Compound	Space group	Method	Result
TiHfC<sub>2</sub>	P6<sub>3</sub>mc, no. 186	PET-OMat-S (machine-learned potential)	unit cell volume 112.2 Å³; number of formula units Z 2
BaAg<sub>2</sub>ZrSe<sub>4</sub>	I222, no. 23	r²SCAN	unit cell volume 456.2 Å³; number of atoms in the cell 16
Cu<sub>4</sub>ZrO<sub>4</sub>	P2/c, no. 13	r²SCAN	unit cell volume (Z = 2) 249.3 Å³; volume per atom 13.85 Å³
Pt2NBr	P-4m2	optB88-vdW	unit cell volume 68.90 Å³; number of formula units Z 1